CuAl2-type In2Ag was studied in PBEsol, where its phonon-limited resistivity at 300 K equals 10.3 μΩ cm.
Within PW91, Ag2CoTi in P4mm, #99 is found to have a density of states within about 0.2 eV of the Fermi level of 0.653 states/eV per atom and a mean Fermi velocity of 3.357 10⁵ m/s.
KBaScF6 in P3m1 was studied in r2SCAN, where its volume equals 14.9 Å³/atom.
Within r2SCAN, NaNi2As2 in I4/mmm is found to have a mean ε2 of the transitions between bands from 800 to 2500 nm of 16.0, a mean absorption of a small sphere in water from 700 to 1350 nm of 8.5 μm² per μm³ and a mean absorption of a small sphere in water from 400 to 700 nm of 27.4 μm² per μm³.